First-principles data

Calculations on Na(NH$_3$)H (Cc) with r²SCAN yield a density of 1.19 g/cm³, an energy above competing phases of 55 meV/atom and a cohesive energy of 2.80 eV/atom.
With HSE06, we obtain for SrTaF7 (P21/m) a computed band gap of 7.9 eV.
Calculations on spinel magnesium orthosilicate with LDA+U (remark: doubtful) yield a hole mass (harmonic mean over directions) of 2.447 m_e.
Calculations on NaBaBi (P$\bar{6}$2m) with HSE06 with spin-orbit coupling yield a computed band gap of 0.4 eV.